DFT results

Task: estimate the DD-r²SCANH with spin-orbit coupling result for ZnAlAsS (R3m).
Answer: calculated Eg 2.6 eV